DFT results

We ran r2SCAN+rVV10 on the tin bismuth telluride SnBi2Te in P4/nmm and found that its energy above the ground-state hull is 44 meV/atom, its E_coh per atom is 2.86 eV atom⁻¹, its density of states at the Fermi energy is 0.14 per eV per atom, its band-structure Sommerfeld coefficient γ_band is 1.32 mJ/(mol K²), its density is 8.31 g/cm^3 and its DFT+SOC formation energy is -0.085 eV atom⁻¹.
We ran r2SCAN+rVV10 on the Ba-Sc-Bi compound BaScBi3 in Pbcm and found that its energy above the ground-state hull is 93 meV/atom, its E_coh per atom is 3.56 eV atom⁻¹, its density of states at the Fermi energy is 0.51 per eV per atom, its band-structure Sommerfeld coefficient γ_band is 6.05 mJ/(mol K²), its density is 7.99 g/cm^3 and its DFT+SOC formation energy is -0.745 eV atom⁻¹.